{"compound": "Ba₂TiRuO₆", "space_group": "P4/mmm", "method": "DFT-PBE", "remark": "doubtful: the k-mesh, or the interpolation on it, may be too coarse", "spin polarization ratio near the Fermi energy [%]": 3.64, "largest on-site spin moment [Bohr magnetons]": 0.670}